Computed values

According to r2SCAN+rVV10, Rb<sub>2</sub>Ba<sub>2</sub>V<sub>3</sub>F<sub>12</sub> (R-3) has a unit cell volume (hexagonal axes) of 864.1 Å³ and a number of atoms in the cell of 57.

According to MACE-MPA-0 (machine-learned potential), ZnGaAlO<sub>4</sub> (I-4) has a unit cell volume (14 atoms) of 181.2 Å³.

At the DFT-PBE level, Ho<sub>2</sub>Mn<sub>3</sub>Os (Ama2) shows a unit cell volume of 410.6 Å³ and a number of atoms in the cell of 24.

According to optB88-vdW, ordered RbBr<sub>0.5</sub>Cl<sub>0.5</sub> (P4/mmm) has a unit cell volume (4 atoms) of 128.4 Å³.

At the DFT-r2SCAN level, Cu<sub>2</sub>MgSnTe<sub>4</sub> (I-4) shows a unit cell volume (Z = 2) of 479.2 Å³.

At the PET-MAD-S 1.6 (machine-learned potential) level, Pd<sub>9</sub>AlIn<sub>2</sub> (Immm) shows a unit cell volume of 372.7 Å³ and a number of atoms in the cell of 24.

According to DFT-PBEsol, LiFeSn<sub>2</sub>O<sub>6</sub> (C2/c) (remark: not the ground state) has a unit cell volume (Z = 4) of 484.3 Å³.

At the rVV10 level, h-BN shows a unit cell volume of 36.42 Å³ and a number of atoms in the cell of 4.

According to DFT-PBEsol, DyZr<sub>2</sub>N<sub>3</sub> (P-3m1) has a unit cell volume of 74.38 Å³ and a number of atoms in the cell of 6.

According to r2SCAN+U, Ag<sub>2</sub>FeGaO<sub>4</sub> (P-3m1) has a unit cell volume of 97.76 Å³ and a number of formula units Z of 1.

According to vdW-DF3-opt2, Pb3Bi(PO4)3 (Cc) has a unit cell volume of 1129 Å³ and a number of formula units Z of 4.

At the SevenNet-l3i5 (machine-learned potential) level, Ca2Y4Au4ZnAgIn6 (Imm2) shows a unit cell volume of 848.5 Å³ and a number of formula units Z of 2.